DFT-r2SCAN run on monoclinic TlBaMg3V3O12 (#15) finished: unit cell volume = 1048 Å³, number of atoms in the cell = 80
N12 run on monoclinic CaZnIn (#12) finished: conventional cell volume (12 atoms) = 278.6 Å³